Calculated properties

Crystal; Symmetry; System; Theory; Result; experiment
Ba₁₁BiCu₆W₆O₃₆; P1; element: Bi; a learned potential, harmonic, on a structure that the potential relaxed and DFT didn't; "edge ratio ν_high/ν_low of the lowest-lying vibrational band gap predicted by an ML potential (1 for a gapless spectrum) 1.02; EZP (ML potential) 56.9 meV/atom; vibrational entropy at 298 K by a learned potential 1476 J/(mol K); Bi phonon band center (MLIP) 99 cm^-1"; -
Zr₃NbNi₂N; Fd3̄m; element: Nb; a learned potential, harmonic, on a structure that the potential relaxed and DFT didn't; "edge ratio ν_high/ν_low of the lowest-lying vibrational band gap predicted by an ML potential (1 for a gapless spectrum) 1.7; EZP (ML potential) 40.8 meV/atom; vibrational entropy at 298 K by a learned potential 199.5 J/(mol K); Nb phonon band center (MLIP) 168 cm^-1; single-axis rms vibrational amplitude of niobium at 298 K with a machine learning interatomic potential 0.071 Å"; -
Cu₂TiO₃; Pmmn; -; a learned potential, harmonic, on a structure that the potential relaxed and DFT didn't; "edge ratio ν_high/ν_low of the lowest-lying vibrational band gap predicted by an ML potential (1 for a gapless spectrum) 1.02; EZP (ML potential) 59.3 meV/atom; vibrational entropy at 298 K by a learned potential 152.4 J/(mol K)"; -
Lu₂MoO₆; C2/c; -; a learned potential, harmonic, on a structure that the potential relaxed and DFT didn't; "edge ratio ν_high/ν_low of the lowest-lying vibrational band gap predicted by an ML potential (1 for a gapless spectrum) 1.07; EZP (ML potential) 67.8 meV/atom; vibrational entropy at 298 K by a learned potential 184.5 J/(mol K)"; -
Pt₂O₂(SeO₃); Cmcm; -; PET-MAD, harmonic, on a structure that the potential relaxed and DFT didn't; "edge ratio ν_high/ν_low of the lowest-lying vibrational band gap predicted by an ML potential (1 for a gapless spectrum) 1.02; EZP (ML potential) 68.9 meV/atom; vibrational entropy at 298 K by a learned potential 160.8 J/(mol K)"; -
Ta₂OsC₃; P6̄2m; -; a learned potential, harmonic, on a structure that the potential relaxed and DFT didn't; "edge ratio ν_high/ν_low of the lowest-lying vibrational band gap predicted by an ML potential (1 for a gapless spectrum) 2.01; EZP (ML potential) 75.9 meV/atom; vibrational entropy at 298 K by a learned potential 117.0 J/(mol K)"; -
CaFe2O4-type MgAl₂O₄; -; element: Mg; a learned potential, harmonic, on a structure that the potential relaxed and DFT didn't; "edge ratio ν_high/ν_low of the lowest-lying vibrational band gap predicted by an ML potential (1 for a gapless spectrum) 1; EZP (ML potential) 87.2 meV/atom; vibrational entropy at 298 K by a learned potential 82.6 J/(mol K); Mg phonon band center (MLIP) 286 cm^-1; single-axis rms vibrational amplitude of magnesium at 298 K with a machine learning interatomic potential 0.077 Å"; MgAl2O4 (spinel, Fd-3m): standard entropy 80.63 J/(mol K) (298 K, calorimetry)
Mn₃CoSb₅; Cmc2₁; -; PET-OMat, harmonic, on a structure that the potential relaxed and DFT didn't; "edge ratio ν_high/ν_low of the lowest-lying vibrational band gap predicted by an ML potential (1 for a gapless spectrum) 1; EZP (ML potential) 26.3 meV/atom; vibrational entropy at 298 K by a learned potential 337.5 J/(mol K)"; -
Sr2ZnMoO6; I4/m; -; a learned potential, harmonic, on a structure that the potential relaxed and DFT didn't; "edge ratio ν_high/ν_low of the lowest-lying vibrational band gap predicted by an ML potential (1 for a gapless spectrum) 1.08; EZP (ML potential) 58.4 meV/atom; vibrational entropy at 298 K by a learned potential 233 J/(mol K)"; -
TiWO₅; P4/n; -; a learned potential, harmonic, on a structure that the potential relaxed and DFT didn't; "edge ratio ν_high/ν_low of the lowest-lying vibrational band gap predicted by an ML potential (1 for a gapless spectrum) 1.17; EZP (ML potential) 73.2 meV/atom; vibrational entropy at 298 K by a learned potential 137.2 J/(mol K)"; -
Ir3BSb; P-1; -; PET-MAD, harmonic, on a structure that the potential relaxed and DFT didn't; "edge ratio ν_high/ν_low of the lowest-lying vibrational band gap predicted by an ML potential (1 for a gapless spectrum) 1.05; EZP (ML potential) 41.7 meV/atom; vibrational entropy at 298 K by a learned potential 154.5 J/(mol K)"; -
BiCoGaO₆; P321; -; PET-OMat, harmonic, on a structure that the potential relaxed and DFT didn't; "edge ratio ν_high/ν_low of the lowest-lying vibrational band gap predicted by an ML potential (1 for a gapless spectrum) 1.15; EZP (ML potential) 65.4 meV/atom; vibrational entropy at 298 K by a learned potential 171.9 J/(mol K)"; -
Mn3ZrS5; C2/m; -; PET-OMat, harmonic, on a structure that the potential relaxed and DFT didn't; "edge ratio ν_high/ν_low of the lowest-lying vibrational band gap predicted by an ML potential (1 for a gapless spectrum) 1.04; EZP (ML potential) 35.3 meV/atom; vibrational entropy at 298 K by a learned potential 273.6 J/(mol K)"; -
Y₄B₃; Pmma; -; PET-OMat, harmonic, on a structure that the potential relaxed and DFT didn't; "edge ratio ν_high/ν_low of the lowest-lying vibrational band gap predicted by an ML potential (1 for a gapless spectrum) 1.42; EZP (ML potential) 53.9 meV/atom; vibrational entropy at 298 K by a learned potential 184.1 J/(mol K)"; -
Ga₂Ge₇; R3̄m; -; PET-MAD, harmonic, on a structure that the potential relaxed and DFT didn't; "edge ratio ν_high/ν_low of the lowest-lying vibrational band gap predicted by an ML potential (1 for a gapless spectrum) 1; EZP (ML potential) 32.5 meV/atom; vibrational entropy at 298 K by a learned potential 305.1 J/(mol K)"; -
Ge2SiSe4Br4; P2221; -; a learned potential, harmonic, on a structure that the potential relaxed and DFT didn't; "edge ratio ν_high/ν_low of the lowest-lying vibrational band gap predicted by an ML potential (1 for a gapless spectrum) 1.05; EZP (ML potential) 31.0 meV/atom; vibrational entropy at 298 K by a learned potential 455 J/(mol K)"; -